At the r2SCANh+SOC level, Rb4Au4Se2TeS (Imm2) shows a cell volume of 807.5 Å³ and a number of atoms in the cell of 24. According to rev-vdW-DF2, corundum-type Cr$_{2}$O$_{3}$ has a volume of the unit cell (hexagonal axes, 30 atoms) of 286.2 Å³.